According to r2SCAN, orthorhombic Sr2AgAu2 in Immm, No. 71 has an energy above hull of 33 meV/atom, a cohesive energy of 3.30 eV/atom, a states at Fermi level of 0.44 per eV per atom, an unenhanced Sommerfeld coefficient of 5.20 mJ/(mol K²), a density of 8.46 g/cm³ and a formation energy with spin-orbit coupling of -0.638 eV/atom.